Compound  Space group  Method  Largest atomic moment [μB]  Magnetisation [T]  Lead of parallel spins over the best other order [meV per magnetic atom]
FeGe3O7(OH)  Pm  DFT-r2SCAN  3.81  0.00  -54